DFT results

compound; space group; method; result
NiGe64; R-3m, #166; r²SCAN; conventional cell volume (hexagonal axes, Z = 3) 4411 Å³
Sn4S5TeSe2; Cm, #8; PBEsol; "conventional cell volume 599.7 Å³; number of formula units Z 2; volume per atom 24.99 Å³"
AgGeSbO5; Pna21, #33; r²SCAN; "conventional cell volume 902.4 Å³; number of atoms in the cell 64; volume per atom 14.10 Å³"
Ba2RuZnN; P4/mmm, #123; MS0; "conventional cell volume 125.8 Å³; number of atoms in the cell 5; volume per atom 25.15 Å³"
γ-In2Se3; -; PET-OMAD-S (machine-learned potential); "conventional cell volume 858.8 Å³; number of atoms in the cell 30"
CaNd3Sc4Te8; P63mc, #186; r²SCAN; conventional cell volume (32 atoms) 917.8 Å³
TaSnS3Se; Pm, #6; rev-vdW-DF2; "conventional cell volume 138.3 Å³; number of atoms in the cell 6; volume per atom 23.05 Å³"
filled skutterudite CeOs4P12; -; revPBE+D3; conventional cell volume (Z = 2) 510.3 Å³
TaI4Br; C2/m, #12; optB86b-vdW; "conventional cell volume 904.6 Å³; number of formula units Z 4"
HgNbS4; P-1, #2; r²SCAN+rVV10; "conventional cell volume 280.8 Å³; number of formula units Z 2; volume per atom 23.40 Å³"
CuCo2FeS4; C2; r²SCAN; conventional cell volume (32 atoms) 571.8 Å³
CsTlMoCl6; P312, #149; r²SCAN+U+rVV10; "conventional cell volume 317.8 Å³; number of formula units Z 1; volume per atom 35.31 Å³"